DFT results

With r2SCAN + SOC, we obtain for HgGa4As4S in R3m (remark: The undoped crystal's own electrons and holes change the coefficient by 10 μV/K or more up to 10¹⁸ per cm³ at 900 K, and the second set's often at heavier doping and lower temperature too. Those values hang on the gap, and on giving electrons and holes the same relaxation time. r2SCAN usually makes a gap too narrow. HSE06 gives these bands a gap of 1.01 eV) an intrinsic S at 300 K of -686 μV K⁻¹, an intrinsic S at 600 K of -390 μV K⁻¹ and an intrinsic S at 900 K of -269 μV K⁻¹.
With r2SCAN + SOC, we obtain for SrAl2Ge2 in P-3m1, no. 164 (remark: The undoped crystal's own electrons and holes change the coefficient by 10 μV/K or more up to 10²⁰ per cm³ at 300 K, up to 10²⁰ at 600 K and up to 10²⁰ at 900 K, and the second set's often at heavier doping and lower temperature too. Those values, of which some even have their sign reversed, hang on the overlap, and on giving electrons and holes the same relaxation time. r2SCAN can close a real gap. HSE06 gives these bands no gap) a thermopower S (undoped, a direction, 300 K) of -66 μV K⁻¹, a thermopower S (undoped, a direction, 600 K) of -88 μV K⁻¹, a thermopower S (undoped, a direction, 900 K) of -99 μV K⁻¹, a c-axis Seebeck coefficient αc (undoped, T = 300 K) of 19 μV K⁻¹, a c-axis Seebeck coefficient αc (undoped, T = 600 K) of 39 μV K⁻¹ and a c-axis Seebeck coefficient αc (undoped, T = 900 K) of 48 μV K⁻¹.
With r2SCAN + SOC, we obtain for LiBeAs in P4/nmm an intrinsic S at 900 K of 10 μV K⁻¹.
Calculations on Ag2GeSeS2 in Cmc2_1, no. 36 with r2SCAN + SOC (remark: The undoped crystal's own electrons and holes change the coefficient by 10 μV/K or more up to 10¹⁹ per cm³ at 900 K, and the second set's often at heavier doping and lower temperature too. Those values hang on the gap, and on giving electrons and holes the same relaxation time. r2SCAN usually makes a gap too narrow. HSE06 gives these bands a gap of 1.45 eV) yield an intrinsic S at 600 K of -483 μV K⁻¹ and an intrinsic S at 900 K of -329 μV K⁻¹.
With r2SCAN + SOC, we obtain for Cu2CdSnSe2S2 in Fmm2, no. 42 (remark: The undoped crystal's own electrons and holes change the coefficient by 10 μV/K or more up to 10¹⁸ per cm³ at 300 K, up to 10¹⁹ at 600 K and up to 10²⁰ at 900 K, and the second set's often at heavier doping and lower temperature too. Those values, of which some even have their sign reversed, hang on the gap, and on giving electrons and holes the same relaxation time. r2SCAN usually makes a gap too narrow. HSE06 gives these bands a gap of 0.82 eV) an intrinsic S at 300 K of -241 μV K⁻¹, an intrinsic S at 600 K of -116 μV K⁻¹ and an intrinsic S at 900 K of -82 μV K⁻¹.
Calculations on YAuTe2 in Amm2 with r2SCAN + SOC (remark: The undoped crystal's own electrons and holes change the coefficient by 10 μV/K or more up to 10²¹ per cm³ at 300 K, up to 10²¹ at 600 K and up to 10²¹ at 900 K, and the second set's often at heavier doping and lower temperature too. Those values, of which some even have their sign reversed, hang on the overlap, and on giving electrons and holes the same relaxation time. r2SCAN can close a real gap. HSE06 gives these bands no gap) yield a thermopower S (undoped, a direction, 300 K) of -1 μV K⁻¹, a thermopower S (undoped, a direction, 600 K) of -2 μV K⁻¹, a thermopower S (undoped, a direction, 900 K) of -4 μV K⁻¹, an intrinsic b-axis thermopower at 300 K of -2 μV K⁻¹, an intrinsic b-axis thermopower at 600 K of -3 μV K⁻¹ and an intrinsic b-axis thermopower at 900 K of -4 μV K⁻¹.
With r2SCAN + SOC, we obtain for AgIn2PSe2 in I-4m2 (remark: The undoped crystal's own electrons and holes change the coefficient by 10 μV/K or more up to 10¹⁹ per cm³ at 600 K and up to 10¹⁹ at 900 K, and the second set's often at heavier doping and lower temperature too. Those values, of which some even have their sign reversed, hang on the gap, and on giving electrons and holes the same relaxation time. r2SCAN usually makes a gap too narrow. HSE06 gives these bands a gap of 0.81 eV) a thermopower S (undoped, a direction, 300 K) of -446 μV K⁻¹, a thermopower S (undoped, a direction, 600 K) of -206 μV K⁻¹, a thermopower S (undoped, a direction, 900 K) of -131 μV K⁻¹, a c-axis Seebeck coefficient αc (undoped, T = 300 K) of -460 μV K⁻¹, a c-axis Seebeck coefficient αc (undoped, T = 600 K) of -240 μV K⁻¹ and a c-axis Seebeck coefficient αc (undoped, T = 900 K) of -181 μV K⁻¹.
With HSE06 + SOC, we obtain for Ag2CdSnS4 in Pmn2_1, no. 31 an intrinsic S at 900 K of -575 μV K⁻¹.
With r2SCAN + SOC, we obtain for PbTe2 in Pa-3, no. 205 (remark: The undoped crystal's own electrons and holes change the coefficient by 10 μV/K or more up to 10¹⁹ per cm³ at 300 K, up to 10¹⁹ at 600 K and up to 10²⁰ at 900 K, and the second set's often at heavier doping and lower temperature too. Those values hang on the gap, and on giving electrons and holes the same relaxation time. r2SCAN can close a real gap. HSE06 gives these bands no gap) an intrinsic S at 300 K of -10 μV K⁻¹, an intrinsic S at 600 K of 30 μV K⁻¹ and an intrinsic S at 900 K of 55 μV K⁻¹.
With HSE, we obtain for TlNdSe2 in R-3m, no. 166 an intrinsic S at 900 K of 356 μV K⁻¹.
Calculations on AuAlTe2 in Pccm, no. 49 with r2SCAN + SOC yield an intrinsic S at 600 K of -201 μV K⁻¹ and an intrinsic S at 900 K of -131 μV K⁻¹.
With r2SCAN + SOC, we obtain for ZnInAlTeSe3 in P1, no. 1 an intrinsic S at 900 K of -413 μV K⁻¹.
Calculations on AgIrS2 in P2_1/m, no. 11 with HSE06 + SOC yield a thermoelectric power of the undoped crystal along its lowest-resistivity direction at 900 K of -357 μV K⁻¹, a Seebeck coefficient S of the undoped material at 900 K along the axis of second-highest conductivity of -552 μV K⁻¹ and an intrinsic Seebeck coefficient along the least conductive principal axis at 900 K of -492 μV K⁻¹.
Calculations on AuNb(PO4)2 in C2/m, no. 12 with r2SCAN + SOC (remark: The undoped crystal's own electrons and holes change the coefficient by 10 μV/K or more up to 10¹⁹ per cm³ at 900 K, and the second set's often at heavier doping and lower temperature too. Those values hang on the gap, and on giving electrons and holes the same relaxation time. r2SCAN usually makes a gap too narrow. HSE06 gives these bands a gap of 2.25 eV; The holes are so heavy that they may hop rather than move in bands, which the calculation assumes) yield an intrinsic S at 900 K of -782 μV K⁻¹.
Calculations on HgZnSe2 in Pna21 with HSE06 + SOC yield a thermopower S (undoped, a direction, 600 K) of -625 μV K⁻¹, a thermopower S (undoped, a direction, 900 K) of -415 μV K⁻¹, an intrinsic b-axis thermopower at 900 K of -434 μV K⁻¹, a c-axis Seebeck coefficient αc (undoped, T = 600 K) of -699 μV K⁻¹ and a c-axis Seebeck coefficient αc (undoped, T = 900 K) of -460 μV K⁻¹.
Calculations on BaAu2SnSe3S in P1, no. 1 with HSE06 + SOC yield a thermoelectric power of the undoped crystal along its lowest-resistivity direction at 600 K of 382 μV K⁻¹, a thermoelectric power of the undoped crystal along its lowest-resistivity direction at 900 K of 407 μV K⁻¹, a Seebeck coefficient S of the undoped material at 900 K along the axis of second-highest conductivity of 127 μV K⁻¹ and an intrinsic Seebeck coefficient along the least conductive principal axis at 900 K of -332 μV K⁻¹.